{"formula": "BaAl4Sb2O12", "sg": "I4/m", "case": "electrons", "xc": "HSE06+SOC", "highest power factor over relaxation time (300 K) [×10¹⁰ W/(m K² s)]": 2.7, "highest power factor over relaxation time (600 K) [×10¹⁰ W/(m K² s)]": 7.3, "highest power factor over relaxation time (900 K) [×10¹⁰ W/(m K² s)]": 13}
{"formula": "SrSc3Zn2", "sg": "P4/mmm", "xc": "revTPSS", "remark": "doubtful: it includes the strain energy of another functional's geometry", "formation energy [eV per atom]": -0.09}
{"formula": "amorphous Ni61Al25Nb9Ta5", "xc": "r2SCAN meta-GGA", "remark": "a learned potential made the glass", "density [g/cm³]": 8.020, "formation energy [eV/atom]": -0.319}
{"formula": "CuTe(001)/Bi2O2Se(101) Schottky contact", "xc": "r²SCAN+rVV10 with HSE06 band edges", "remark": "this method failed a lab check: a barrier's change between two metals on one substrate", "hole barrier [eV]": 0.31}
{"formula": "rhombohedral HfNb2C2", "sg": "R-3m", "case": "neutral C vacancy", "xc": "r2SCAN meta-GGA", "change of the net moment by a vacancy [μB]": 0.00}
{"formula": "LiCu2VSe3S", "sg": "Cm", "xc": "DFT-LDA", "remark": "doubtful", "mean electron effective mass [electron masses]": 1.57}
{"formula": "AgZn2AlSe4", "sg": "I-42m", "case": "Mg on Al's site", "xc": "r²SCAN with HSE06 band edges", "transition level above valence band (0/-1) [eV]": 0.15, "transition level below conduction band (0/-1) [eV]": 2.06}
{"formula": "tetragonal TiTa4Nb4", "sg": "I4/mmm", "xc": "r2SCAN meta-GGA", "net magnetic moment [μB per atom]": 0.00}
{"formula": "monoclinic SrYAgS3", "sg": "P2_1/m", "xc": "r2SCAN meta-GGA", "electronic permittivity": 5.58, "ionic permittivity": 8.56, "refractive index": 2.36, "birefringence": 0.154, "reflectance below the gap": 0.164, "electronic polarisability [Å³ per formula unit]": 20.6}
{"formula": "ThNiAl", "sg": "P-62m", "xc": "r2SCAN meta-GGA", "volume [Å³ per atom]": 19.3}
{"formula": "monoclinic CaGe2VO7", "sg": "C2", "xc": "r²SCAN+U and HSE06", "elastic constant (C11) [GPa]": 255, "elastic constant (C12) [GPa]": 103, "elastic constant (C13) [GPa]": 116, "elastic constant (C22) [GPa]": 169, "elastic constant (C23) [GPa]": 110, "elastic constant (C33) [GPa]": 222}
{"formula": "film of NbIr3(110) on BeTe(110)", "xc": "r²SCAN+rVV10", "shortest distance across [Å]": 2.16, "interface dipole [eV]": 0.708}
{"formula": "orthorhombic TiO2", "sg": "Pmmm", "xc": "r2SCAN meta-GGA", "net magnetic moment [μB per atom]": 0.00}
{"formula": "cubic Ca4Au", "sg": "Pm-3m", "xc": "r2SCAN meta-GGA", "permittivity at 633 nm (ε1)": -9.1, "permittivity at 633 nm (ε2)": 7.3}
{"formula": "tetragonal AlCrNbO6", "sg": "P4_2nm", "xc": "r²SCAN+SOC", "magnetic anisotropy constant [MJ/m³]": 0.097, "magnetic anisotropy energy [meV per magnetic atom]": 0.054, "magnetic anisotropy field [T]": 0.94, "magnetic hardness parameter": 1.35, "bound on the energy product [kJ/m³]": 13, "spin magnetisation [T]": 0.26}
{"formula": "K2RuCl4F2", "sg": "C2/m", "xc": "r2SCAN meta-GGA", "Neel temperature [K]": 17, "mean field temperature [K]": 25, "Curie Weiss temperature [K]": -28, "magnon bandwidth [meV]": 6.8, "fastest magnon speed [km/s]": 4.4, "slowest magnon speed [km/s]": 2.2}